First-principles data

At the r2SCAN level, intermetallic Zr11Os4 in Fm-3m shows an electronic density of states at the Fermi level N(EF) of 0.80 per eV per atom.
According to r2SCAN, intermetallic La2Pd4AuZn3 in P-4m2 has an electronic density of states at the Fermi level N(EF) of 0.46 per eV per atom.
At the r2SCAN level, intermetallic TaCoRuIr in Pmmm shows an electronic density of states at the Fermi level N(EF) of 0.65 per eV per atom.
According to r2SCAN, Zr2V4Zn3N3 (zirconium vanadium zinc nitride) in C2/c has an electronic density of states at the Fermi level N(EF) of 0.46 per eV per atom.
According to r2SCAN, intermetallic BaPd4Ga6 in P-6m2 has an electronic density of states at the Fermi level N(EF) of 0.31 per eV per atom.
According to r2SCAN, Ca2Mg6Ge3 (calcium magnesium germanide) in P-62m has an electronic density of states at the Fermi level N(EF) of 0.28 per eV per atom.
At the r2SCAN level, intermetallic EuZn13 in Fm-3c shows an electronic density of states at the Fermi level N(EF) of 0.16 per eV per atom.
At the r2SCAN level, intermetallic BaPd3Zn2 in P6/mmm shows an electronic density of states at the Fermi level N(EF) of 0.28 per eV per atom.